Computed values

formula	space group	theory	result
TaWSi4	P4/mmm	r2SCAN+rVV10	unit cell volume (6 atoms) 83.10 Å³; volume per atom 13.85 Å³
Al6O8(O2)	#12	r2SCAN+rVV10	cell volume V (32 atoms) 295.7 Å³
Ga3BN3As	#156	HSE06	unit cell volume (Z = 1) 96.06 Å³
MgPb2SnSe3S	#6	SCAN	unit-cell volume (Z = 1) 209.2 Å³